Calculated properties

With r2SCAN+rVV10, we obtain for rhombohedral Cl3 I3 K1 Nb1 (R3m) a conventional cell volume (hexagonal axes, 24 atoms) of 925.9 Å³.